Simulation summary

FeV<sub>2</sub>S<sub>4</sub> (iron vanadium sulfide) (C2/m)
functional: DFT (r2SCAN)
minimum coincidence cell area on a diamond(001) substrate for lattice mismatch up to 2%: 139 Å²
misfit strain for the best simple match to diamond(001): 15.7 %